Calculated properties

Crystal  Symmetry  Theory  Result
thallium niobate  No. 227  DFT (r2SCAN)  unit-cell volume (Z = 16) 1215 Å³
Ga<sub>3</sub>AlAsSbP<sub>2</sub>  No. 25  DFT-PBEsol  unit-cell volume 181.7 Å³; number of formula units Z 1
Hf<sub>2</sub>TiN<sub>2</sub>  No. 166  DFT-PBEsol  unit-cell volume (hexagonal axes, Z = 3) 191.3 Å³
SrAu<sub>2</sub>BiSb  No. 11  r2SCAN+rVV10  unit-cell volume 263.4 Å³; number of atoms in the cell 10
cadmium pyrovanadate  No. 12  PW91  unit-cell volume (22 atoms) 317.5 Å³; volume per atom 14.43 Å³
TaNi<sub>5</sub>  No. 65  MS-B86bl  unit-cell volume (12 atoms) 137.6 Å³
NdAu2In  Fm-3m  DFT (r2SCAN)  unit-cell volume 356.3 Å³; number of atoms in the cell 16; volume per atom 22.27 Å³
W<sub>2</sub>MoS<sub>3</sub>O<sub>6</sub>  No. 65  DFT-PBEsol  unit-cell volume 436.3 Å³; number of formula units Z 2
NpSiH  No. 63  DFT (r2SCAN)  unit-cell volume (Z = 4) 185.3 Å³
Ta<sub>2</sub>PdTe<sub>7</sub>  No. 12  r2SCAN+rVV10  unit-cell volume (40 atoms) 1107 Å³
hexagonal cadmium selenide  -  PBE+D3(BJ)  unit-cell volume (Z = 2) 115.4 Å³
Rh5B4  P63/mmc  DFT-PBEsol  unit-cell volume 192.2 Å³; number of formula units Z 2
Na<sub>2</sub>LuBiTe<sub>4</sub>  No. 166  r2SCAN+rVV10  unit-cell volume (hexagonal axes) 747.1 Å³; number of formula units Z 3; volume per atom 31.13 Å³
ordered AlAs<sub>0.75</sub>Sb<sub>0.25</sub>  No. 25  r2SCAN+rVV10  unit-cell volume (8 atoms) 194.0 Å³; volume per atom 24.25 Å³
GaInAsSb  No. 160  DFT-PBE  unit-cell volume (hexagonal axes) 361.2 Å³; number of formula units Z 3
Li<sub>4</sub>VO<sub>4</sub>F  No. 9  DFT-PBE  unit-cell volume 431.2 Å³; number of formula units Z 4
Sr<sub>2</sub>Mg<sub>2</sub>SiGe  No. 99  optB88-vdW  unit-cell volume 158.5 Å³; number of formula units Z 1
rhombohedral BiAlO<sub>3</sub>  No. 161  optB86b-vdW  unit-cell volume (hexagonal axes) 334.2 Å³; number of formula units Z 6
rhombohedral gadolinium oxyfluoride  -  DFT (r2SCAN)  unit-cell volume (hexagonal axes) 248.8 Å³; number of atoms in the cell 18
K<sub>2</sub>Sn<sub>2</sub>S<sub>5</sub>  No. 15  revPBE  unit-cell volume (36 atoms) 1061 Å³; volume per atom 29.48 Å³
CsZnP  P-6m2  PET-MAD-S 1.6 (machine-learned potential)  unit-cell volume 84.09 Å³; number of atoms in the cell 3
Ag<sub>2</sub>CdGeS<sub>3</sub>Te  No. 8  hybrid DFT (HSE06)  unit-cell volume (Z = 2) 403.6 Å³; volume per atom 25.22 Å³
C<sub>6</sub>H<sub>4</sub>N<sub>2</sub>O<sub>4</sub>  No. 14  r2SCAN+rVV10  unit-cell volume 318.1 Å³; number of formula units Z 2
Au<sub>3</sub>Ag<sub>2</sub>In<sub>2</sub>Bi<sub>3</sub>  No. 12  DFT-PBE  unit-cell volume 508.4 Å³; number of formula units Z 2
Ag<sub>3</sub>In  No. 25  PET-MAD-S 1.6 (machine-learned potential)  unit-cell volume (4 atoms) 74.00 Å³; volume per atom 18.50 Å³
Mn<sub>2</sub>FeRh<sub>4</sub>Sb  No. 123  DFT (r2SCAN)  unit-cell volume (8 atoms) 116.4 Å³
Lu<sub>3</sub>Sc<sub>5</sub>Te  No. 189  DFT-PBE  unit-cell volume 233.6 Å³; number of atoms in the cell 9
SrHfSb<sub>2</sub>Te<sub>2</sub>  No. 99  DFT-PBEsol  unit-cell volume 165.6 Å³; number of atoms in the cell 6
AgO<sub>4</sub>I  No. 121  PBE+D3  unit-cell volume (Z = 2) 200.2 Å³
Pt<sub>2</sub>AgAu<sub>9</sub>  No. 123  DFT (r2SCAN)  unit-cell volume (Z = 1) 205.1 Å³
RhIr2  P-3m1  PET-OMat-S (machine-learned potential)  unit-cell volume (Z = 1) 43.04 Å³
Mg<sub>2</sub>CaI<sub>6</sub>  No. 12  r2SCAN+D3(BJ)  unit-cell volume 659.3 Å³; number of formula units Z 2